First-principles data

Task: estimate the r2SCAN+rVV10 result for C14H18BrF2NO3 in P2_1, No. 4.
Answer: electron effective mass along a 2.7 m0 and electron effective mass along [010] 22 m0